double perovskite Sr2MgUO6, substitutional N impurity at the O site, on the 4e position, fractional coordinates 0.18, 0.21, 0.46 | HSE | E(2+/3+) - E_VBM 0.25 eV | E_CBM - E(2+/3+) 3.79 eV | E(0/2+) - E_VBM 1.53 eV | E_CBM - E(0/2+) 2.51 eV | E(−/0) - E_VBM 1.71 eV | E_CBM - E(−/0) 2.33 eV
Bi2Ge3Te6 (R3m), electron carriers | r2SCAN+SOC (remark: The undoped crystal's own electrons and holes change the coefficient by 10 μV/K or more up to 10²⁰ per cm³ at 300 K, up to 10²⁰ at 600 K and up to 10²¹ at 900 K, and the second set's often at heavier doping and lower temperature too. Those values hang on the overlap, and on giving electrons and holes the same relaxation time. r2SCAN can close a real gap. HSE06 gives these bands no gap) | thermopower at 600 K for a doping level of 1e+18 cm⁻³ -19 μV/K | thermopower at 600 K for a doping level of 1e+19 cm⁻³ -22 μV/K | thermopower at 600 K for a doping level of 1e+20 cm⁻³ -51 μV/K | thermopower at 600 K for a doping level of 1e+21 cm⁻³ -61 μV/K
Ca2Mg3Pt2 (C2/m) | r²SCAN | shortest Mg–Pt bond length 2.72 Å | shortest Ca–Pt bond length 3.05 Å
potassium barium cerium oxide (K2BaCeO4) (P2/m) | HSE | calculated E_gap 3.95 eV
praseodymium nickel phosphide (PrNi2P2) (I4/mmm) | r²SCAN | bulk elastic modulus 130 GPa
mercury indium vanadium iodide (HgInVI6) (P312) | HSE | calculated E_gap 0.00 eV
MgPtZn4 intermetallic (P6/mmm) | r²SCAN | interband ε_2 at 0.5 eV 46 | interband ε_2 at 0.75 eV 47 | interband ε_2 at 1 eV 33 | interband ε_2 at 1.25 eV 31 | interband ε_2 at 1.5 eV 26 | interband ε_2 at 2 eV 21
TaV4W intermetallic (F-43m), (111) facet, terminated by 3 V, with W beneath | r²SCAN | work function Φ 4.74 eV